First-principles data

We ran r2SCAN meta-GGA on tetragonal Ba₂Au₅Ga in I4mm and found that its energy above hull is 84 meV/atom, its cohesive energy is 3.62 eV/atom, its states at Fermi level is 0.38 per eV per atom, its unenhanced Sommerfeld coefficient is 7.28 mJ/(mol K²), its density is 10.19 g/cm³ and its formation energy with spin-orbit coupling is -0.604 eV/atom.
When amorphous germanium-arsenic-selenium (18 at.% Ge, 27 at.% As and 55 at.% Se) is calculated with r²SCAN+rVV10 (remark: a learned potential made the glass), the vibrational entropy at 300 K is 4.82 k_B per atom and the zero-point energy is 27.9 meV/atom.
When hexagonal NiS₂ in P6₃mc (-2.4% [11-20] uniaxial strain) is calculated with PBEsol+DMFT, the electronic heat capacity coefficient γ is 2.817 mJ/(mol K²).
We ran r2SCAN meta-GGA on tetragonal Ba₄Hg₃Tl in I4/mmm and found that its energy above hull is 1 meV/atom, its cohesive energy is 2.03 eV/atom, its states at Fermi level is 0.70 per eV per atom, its unenhanced Sommerfeld coefficient is 13.20 mJ/(mol K²), its density is 7.65 g/cm³ and its formation energy with spin-orbit coupling is -0.631 eV/atom.
When α-SrCr₂O₄ is calculated with r²SCAN+U, the vibrational entropy (50 K) is 5.6 J/(mol K), the vibrational entropy (100 K) is 23.8 J/(mol K), the vibrational entropy (200 K) is 72.1 J/(mol K), the vibrational entropy (298 K) is 118.3 J/(mol K), the vibrational entropy (600 K) is 222.6 J/(mol K) and the vibrational entropy (1000 K) is 307.3 J/(mol K).
When tetragonal Fe₃B in I-4 is calculated with r2SCAN meta-GGA, the specific heat at 300 K is 0.488 J/(g K) and the electrons part of heat capacity is 1.6 J/(mol K).
Experiment gives SiC (α, P63mc) a standard entropy of 16.6 J/(mol K) (298 K). We ran PET-OMAD-S (machine-learned potential) on 2H-SiC (initial structure: wurtzite) and found that its entropy at 298.15 K is 17.206 J/(mol K).
We ran r2SCAN meta-GGA on tetragonal Ni₆AlSn in P4/mmm and found that its energy above hull is 12 meV/atom, its cohesive energy is 4.61 eV/atom, its states at Fermi level is 0.41 per eV per atom, its unenhanced Sommerfeld coefficient is 7.76 mJ/(mol K²), its density is 8.78 g/cm³ and its formation energy with spin-orbit coupling is -0.267 eV/atom.
When amorphous Y₁₆.₄Hf₁₆La₉.₇O₃₁.₉N₂₆.₁ is calculated with r²SCAN+rVV10 (remark: a learned potential made the glass), the vibrational entropy at 300 K is 2.79 k_B per atom and the zero-point energy is 59.1 meV/atom.
When monoclinic Rh₂IrTe₆ in C2/m is calculated with r2SCAN meta-GGA, the energy above hull is 0.0 meV/atom, the cohesive energy is 3.94 eV/atom, the states at Fermi level is 0.17 per eV per atom, the unenhanced Sommerfeld coefficient is 3.51 mJ/(mol K²), the density is 8.90 g/cm³ and the formation energy with spin-orbit coupling is -0.415 eV/atom.
We ran r2SCAN meta-GGA on cubic MnCoNiZn in F-43m and found that its energy above hull is 70 meV/atom, its cohesive energy is 3.67 eV/atom, its states at Fermi level is 0.58 per eV per atom, its unenhanced Sommerfeld coefficient is 5.44 mJ/(mol K²) and its density is 8.44 g/cm³.
We ran r2SCAN meta-GGA on tetragonal LiAcMgPt₂ in I-4m2 and found that its energy above hull is 0.0 meV/atom, its cohesive energy is 4.55 eV/atom, its states at Fermi level is 0.42 per eV per atom, its unenhanced Sommerfeld coefficient is 4.90 mJ/(mol K²), its density is 10.19 g/cm³ and its formation energy with spin-orbit coupling is -0.886 eV/atom.
When Y2Ni4In3 in Cmce is calculated with r2SCAN meta-GGA, the energy above hull is 87 meV/atom, the cohesive energy is 4.16 eV/atom, the states at Fermi level is 0.59 per eV per atom, the unenhanced Sommerfeld coefficient is 12.51 mJ/(mol K²) and the density is 7.77 g/cm³.
When tetragonal NiZr₂N₂ in I4/mmm is calculated with r2SCAN meta-GGA, the energy above hull is 2 meV/atom, the cohesive energy is 6.68 eV/atom, the states at Fermi level is 0.40 per eV per atom, the unenhanced Sommerfeld coefficient is 4.70 mJ/(mol K²) and the density is 7.41 g/cm³.
We ran PBEsol+DMFT on tetragonal LaTi₂InC in P4/mmm (lattice fixed to that of LaTi₂AlC) and found that its electronic heat capacity coefficient γ is 21.145 mJ/(mol K²).
We ran r2SCAN meta-GGA on Ag8In2Ga3 in P2/m and found that its energy above hull is 68 meV/atom, its cohesive energy is 2.76 eV/atom, its states at Fermi level is 0.29 per eV per atom, its unenhanced Sommerfeld coefficient is 8.8 mJ/(mol K²) and its density is 9.02 g/cm³.